| crystal | space group | functional | E_hull [meV/atom] | atomisation energy per atom [eV per atom] | calculated density [g/cm³] |
|---|---|---|---|---|---|
| NaPdPS4 | I4/mcm | r²SCAN | 0.0 | 3.59 | 2.87 |